mixed-valence perovskite AuCsBr3, -2.4% (001) biaxial strain, out-of-plane dimension fixed by MACE-MPA-0+D3(BJ) (machine-learned potential) -> strain energy E_s 5.433 meV/atom, mean in-plane stress σ_∥ (positive = tensile) -1.149 GPa
ilmenite LN, +2% (11-20) biaxial strain, out-of-plane dimension fixed by CHGNet 0.3.0 (machine-learned potential) -> lowest optical phonon frequency at Γ (imaginary shown as negative) 22.30 cm⁻¹
ScClBr2 in #12 by PET-MAD-S 1.6+D3(BJ) (machine-learned potential) -> K_0 14 GPa
Y2MgZn16 in R3m by r²SCAN -> worst-axis resistivity scaling figure of merit ρ_0 × λ 20.8 ×10⁻¹⁶ Ω m²
rhodium sesquioxide(II), neutral missing rhodium atom (VRh), Rh-rich conditions by r²SCAN -> defect formation energy 2.5 eV
HfCr3Cu2Se8 in #166, at T = 300 K by r²SCAN -> phonon frequency below which 50% of the heat is carried 32 cm⁻¹, phonon frequency below which 90% of the heat is carried 97 cm⁻¹
WCo2Ru in P4/mmm by r²SCAN -> shear modulus G 150 GPa, tensile modulus 374 GPa, ν 0.25, D_calc 13.4 g/cm³, modulus of hydrostatic compression 244 GPa, universal elastic anisotropy (A_U) 0.67
Ba6Te3SCl2 in #12 by r2SCAN+rVV10 -> Drude plasma frequency 2.94 eV, RMS Fermi velocity 5.71 ×10⁵ m/s, λ × ρ_0 33.2 ×10⁻¹⁶ Ω m², smallest principal plasma frequency 2.85 eV, plasma frequency along the direction where it is highest 2.99 eV, product of resistivity and electron mean free path along the most favourable axis 31.8 ×10⁻¹⁶ Ω m²
In4GeSb2Te in #121 by r2SCAN with spin–orbit coupling (remark: The undoped crystal's own electrons and holes change the coefficient by 10 μV/K or more up to 10¹⁹ per cm³ at 300 K, up to 10¹⁹ at 600 K and up to 10¹⁹ at 900 K, and the second set's often at heavier doping and lower temperature too. Those values, of which some even have their sign reversed, hang on the gap, and on giving electrons and holes the same relaxation time. r2SCAN usually makes a gap too narrow. HSE06 gives these bands a gap of 0.22 eV) -> intrinsic Seebeck coefficient at room temperature with DOS scattering -42 μV/K, intrinsic Seebeck coefficient at 600 K with DOS scattering -22 μV/K, intrinsic Seebeck coefficient at 900 K with DOS scattering -19 μV/K
SnSc2C MAX phase by r²SCAN -> volume-normalized absorption cross section of a small nanosphere in water (400–700 nm) 18 μm²/μm³, volume-normalized absorption cross section of a small nanosphere in water (700–1350 nm) 4.9 μm²/μm³
Y4AuAsSe2 in P2/m, +1.6% uniaxial strain along [010] by r²SCAN -> distance from gold to the furthest atom in its first coordination sphere 2.903 Å, mean ε_trans -0.511 %
3R-gallium(II) selenide by PET-OMAD-S+D3(BJ) (machine-learned potential) -> heat of formation -0.5 eV atom⁻¹ [experiment: GaSe (phase not stated): formation enthalpy -38.5 kcal/mol (298 K)]
Cs2NpI4Cl2 in C2/m by r2SCAN+rVV10 shifted to the HSE06 gap -> calculated excess of the optical onset over the energy gap 0.18 eV, photon energy hν at the 10 per micron onset of direct absorption 3.10 eV, optical absorption coefficient for vertical transitions at a wavelength of 589 nm 0.00 per μm, ideal solar cell efficiency η (thickness L = 0.5 μm, direct absorption) 9.7 %
ordered CuAlSe1.5S0.5 in #5 by GW (G0W0 from r2SCAN) -> Z factor at the valence band edge 0.72, quasi-particle pole strength at the conduction band bottom 0.80
CaScO5As in #15, n-type carriers by r2SCAN with spin–orbit coupling -> Seebeck coefficient (1e+18 cm⁻³ doping, 600 K) -500 μV/K, Seebeck coefficient (1e+19 cm⁻³ doping, 600 K) -304 μV/K, Seebeck coefficient (1e+20 cm⁻³ doping, 600 K) -130 μV/K
LaPtZn2 in R3m by r²SCAN -> calculated energy gap 0.0 eV